DFT results

| Compound | Symmetry | Theory | Result |
|---|---|---|---|
| orthorhombic ScMg2Cu | Cmcm, orthorhombic | r²SCAN | formation energy relative to the convex hull 36 meV atom⁻¹; cohesion energy 2.94 eV atom⁻¹; D(E_F) 0.66 per eV per atom; bare linear specific-heat coefficient γ_b 6.28 mJ/(mol K²); crystal density 3.32 g cm⁻³ |
| cubic Mg2Pd | Fd-3m, cubic | r²SCAN | vibrational entropy at 50 K 9.3 J/(mol K); vibrational entropy at 100 K 31.5 J/(mol K); vibrational entropy at 200 K 69.9 J/(mol K); vibrational entropy at 298 K 96.9 J/(mol K); vibrational entropy at 600 K 147.0 J/(mol K); vibrational entropy at 1000 K 184.8 J/(mol K) |